formula; symmetry; functional; result
Ag6Ba5C32; P-3m1; r²SCAN+rVV10; conventional cell volume (43 atoms) 626.9 Å³
Zn2Au2Pd3Ni; Fmmm; SevenNet-l3i5 (machine-learned potential); "conventional cell volume 486.9 Å³; number of formula units Z 4; volume per atom 15.22 Å³"
zinc dicyanoaurate (ZnAu2(CN)4); C2/c; r²SCAN+rVV10; "conventional cell volume 1478 Å³; number of formula units Z 8"
Ca2NI; P63/mmc; HSE06 hybrid DFT; "conventional cell volume 181.9 Å³; number of formula units Z 2"
AuWSe4; P2/m; HSE03; "conventional cell volume (6 atoms) 142.6 Å³; volume per atom 23.76 Å³"
Li2RhAg; Fm-3m; r2SCAN meta-GGA; "conventional cell volume 212.6 Å³; number of formula units Z 4; volume per atom 13.29 Å³"
Li7CuO11; Cm; DFT (PBE); "conventional cell volume 371.3 Å³; number of formula units Z 2"
GeSb2Se4; R-3m; DFT-LDA; conventional cell volume (hexagonal axes, 21 atoms) 502.7 Å³
LiNaSe2; P-6m2; PET-OMat-S (machine-learned potential); "conventional cell volume 368.4 Å³; number of formula units Z 4"
BaNaH3; Pnma; r2SCAN meta-GGA; "conventional cell volume (20 atoms) 324.4 Å³; volume per atom 16.22 Å³"
Ca4GeSbF; I4mm; r2SCAN meta-GGA; conventional cell volume (14 atoms) 357.4 Å³
AlGa4N2Sb3; R3m; DFT (PBEsol); "conventional cell volume (hexagonal axes, Z = 3) 623.9 Å³; volume per atom 20.80 Å³"